According to r²SCAN+U, BCaH₃NiO₁₀P₂ [No. 15] has a C11 of 174 GPa, a C12 of 29.8 GPa, a C13 of 46.8 GPa, a C22 of 126 GPa, a C23 of 61.1 GPa and a C33 of 168 GPa.